Simulation summary

## Ca₄Rh₉Ga₅ (#166)
r²SCAN results
permittivity at 633 nm (ε1): -8.8
permittivity at 633 nm (ε2): 20

## La₂Rh₃ZnSb₄ (#115)
r²SCAN results
permittivity at 633 nm (ε1): 3.5
permittivity at 633 nm (ε2): 14

## Rh₅Ga₆ (#71)
r²SCAN results
permittivity at 633 nm (ε1): -4.7
permittivity at 633 nm (ε2): 18

## Y₄IrCu₃ (#25)
r²SCAN results
permittivity at 633 nm (ε1): -5.6
permittivity at 633 nm (ε2): 14

## UIrSi₃ (#107)
r²SCAN results
permittivity at 633 nm (ε1): 8.5
permittivity at 633 nm (ε2): 22

## La₂RhAu (#38)
r²SCAN results
permittivity at 633 nm (ε1): -3.0
permittivity at 633 nm (ε2): 18

## Er₂Ni₂Pb (#65)
r²SCAN results
permittivity at 633 nm (ε1): -2.2
permittivity at 633 nm (ε2): 16

## Y₅PtZn₄ (#123)
r²SCAN results
permittivity at 633 nm (ε1): -0.44
permittivity at 633 nm (ε2): 15

## YVRu₂ (#123)
r²SCAN results
permittivity at 633 nm (ε1): 6.1
permittivity at 633 nm (ε2): 36

## Sc₄Pd₂AuIn (#166)
r²SCAN results
permittivity at 633 nm (ε1): -0.38
permittivity at 633 nm (ε2): 8.5

## YRhGa4 (Pmma)
r²SCAN results
permittivity at 633 nm (ε1): 4.9
permittivity at 633 nm (ε2): 34

## ScFe₆Sn₆ (#191)
r²SCAN results
permittivity at 633 nm (ε1): 5.0
permittivity at 633 nm (ε2): 24

## TaNbW14 (Cmmm)
r²SCAN results
permittivity at 633 nm (ε1): -0.90
permittivity at 633 nm (ε2): 25

## Sr₃Au₅ (#63)
r²SCAN results
permittivity at 633 nm (ε1): -0.55
permittivity at 633 nm (ε2): 11

## Fe₂Ge (#189)
r²SCAN results
permittivity at 633 nm (ε1): -6.7
permittivity at 633 nm (ε2): 24

## C40 NbSi₂ (#181)
r²SCAN results
permittivity at 633 nm (ε1): 21
permittivity at 633 nm (ε2): 17

## Ca₂AgSb (#225)
r²SCAN+rVV10 results
permittivity at 633 nm (ε1): 2.1
permittivity at 633 nm (ε2): 10

## Y₂Ga₃Si₂ (#12)
r²SCAN results
permittivity at 633 nm (ε1): -2.1
permittivity at 633 nm (ε2): 30

## Pd₅In (#65)
r²SCAN results
permittivity at 633 nm (ε1): -10
permittivity at 633 nm (ε2): 17

## Ca₂Cu₂Ga (#15)
r²SCAN results
permittivity at 633 nm (ε1): -10
permittivity at 633 nm (ε2): 13

## CaPt₅ (#191)
r²SCAN results
permittivity at 633 nm (ε1): -12
permittivity at 633 nm (ε2): 21

## CeNdN2 (R-3m)
r²SCAN results
permittivity at 633 nm (ε1): 3.1
permittivity at 633 nm (ε2): 9.6

## BaAuZn₂P (#107)
r²SCAN results
permittivity at 633 nm (ε1): 12
permittivity at 633 nm (ε2): 16

## AuSe₃ (#62)
r²SCAN+rVV10 results
permittivity at 633 nm (ε1): 5.2
permittivity at 633 nm (ε2): 8.9

## SrMg₇Al₅ (#44)
r²SCAN results
permittivity at 633 nm (ε1): -25
permittivity at 633 nm (ε2): 22

## Ru2ZrIn (P4/mmm)
r²SCAN results
permittivity at 633 nm (ε1): 13
permittivity at 633 nm (ε2): 18

## ZrSiAs (P4/nmm)
r²SCAN results
permittivity at 633 nm (ε1): 9.9
permittivity at 633 nm (ε2): 12

## Zr4SnC2Te (P-6m2)
r²SCAN results
permittivity at 633 nm (ε1): 2.8
permittivity at 633 nm (ε2): 13

## BaZn₂AlSn (#107)
r²SCAN results
permittivity at 633 nm (ε1): 6.4
permittivity at 633 nm (ε2): 22

## BaScSb (#139)
r²SCAN+rVV10 results
permittivity at 633 nm (ε1): 10
permittivity at 633 nm (ε2): 7.5

## Ba₂RhZn₃Ge₄ (#115)
r²SCAN results
permittivity at 633 nm (ε1): -1.9
permittivity at 633 nm (ε2): 15

## Cm (#225)
r²SCAN results
permittivity at 633 nm (ε1): -7.9
permittivity at 633 nm (ε2): 22